First-principles data

Calculations on Cs2Se (P63/mmc) with rVV10 yield a volume of the unit cell of 245.7 Å³ and a number of formula units Z of 2.